DFT results

Task: estimate the GGA-PBEsol result for TiMoAlC [P-3m1].
Answer: cell volume 106.3 Å³ and number of atoms in the cell 8

Q: What does r²SCAN+D3(BJ) give for S1 Sb2 Se1 Te1 [P21/m]?
A: The cell volume (10 atoms) is 289.1 Å³.

Q: What does r2SCAN meta-GGA give for VNb2TaC4 [Pmmm]?
A: The cell volume is 85.78 Å³, the number of formula units Z is 1 and the volume per atom is 10.72 Å³.

Task: estimate the GGA-PBEsol result for MoTaC$_2$ [P$\bar{3}$m1].
Answer: cell volume (Z = 1) 43.47 Å³ and volume per atom 10.87 Å³